Compound & Symmetry & Theory & Remark & Result \\
\hline
CuSnSb & Pmn21 & PBEsol & - & cell volume V (6 atoms) 133.0 Å³ \\
Sr$_{3}$SiS & Pm$\bar{3}$m & PBEsol+SOC & - & volume of the conventional unit cell (Z = 1) 168.6 Å³ \\
AuCs$_{4}$Br$_{3}$ & Cmmm & PET-OMat-S (machine-learned potential) & - & unit cell volume 812.8 Å³; number of formula units Z 2 \\
β-InSe & P63/mmc & r2SCAN+D3(BJ) & - & conventional cell volume 237.5 Å³; number of atoms in the cell 8 \\
Ta$_{2}$MgC & R$\bar{3}$m & PET-OMAD-S (machine-learned potential) & - & volume of the conventional unit cell (hexagonal axes) 184.3 Å³; number of formula units Z 3; volume per atom 15.36 Å³ \\
Heusler SnNi$_{2}$Lu & Fm$\bar{3}$m & PET-OMAD-S (machine-learned potential) & - & unit cell volume (Z = 4) 252.0 Å³ \\
MnCuF6 & R-3 & PBEsol & not the ground state & conventional cell volume (hexagonal axes, Z = 3) 280.1 Å³ \\
K3Ru4P5 & Cmcm & r2SCAN+rVV10 & - & conventional cell volume 1137 Å³; number of formula units Z 4 \\
AlMoWCu & F$\bar{4}$3m & PBEsol & - & volume of the conventional unit cell 230.4 Å³; number of formula units Z 4 \\
PtRhF6 & P-1 & r2SCAN & - & unit-cell volume 99.44 Å³; number of formula units Z 1 \\
Tl2HfSe3 & P21/m & r2SCAN & - & cell volume V (12 atoms) 344.6 Å³ \\
Ni4Ge3Si & P21/m & r2SCAN & - & volume of the unit cell 207.0 Å³; number of atoms in the cell 16 \\
Ag5Hg4P8Cl5 & C2/m & r2SCAN+rVV10 & - & unit-cell volume 959.6 Å³; number of atoms in the cell 44 \\
cubic elpasolite CrKRb$_{2}$F$_{6}$ & - & SevenNet-l3i5 (machine-learned potential) & - & cell volume 729.5 Å³; number of atoms in the cell 40; volume per atom 18.24 Å³ \\
Ti$_{7}$B$_{12}$Sb$_{2}$ & P$\bar{6}$m2 & r2SCAN & - & unit-cell volume 227.8 Å³; number of formula units Z 1 \\
ZrMnO$_{3}$ & R$\bar{3}$ & rigid-ion Morse (force field) & - & volume of the unit cell (hexagonal axes) 380.7 Å³; number of atoms in the cell 30 \\